GaBa2GeN (P21/m, No. 11) (at T = 600 K) was studied in r2SCAN+rVV10, where its frequency below which heat is carried (50%) equals 39 cm-1 and its frequency below which heat is carried (90%) equals 87 cm-1.